Q: What does r2SCAN give for Nb10V14GaSn7H2 [Pmmm]?
A: The crystallographic density Dx is 7.69 g/cm^3, the energy above the lowest-energy combination of other phases is 55 meV/atom, the atomisation energy per atom is 4.87 eV/atom and the electronic DOS g(EF) is 0.70 per eV per atom.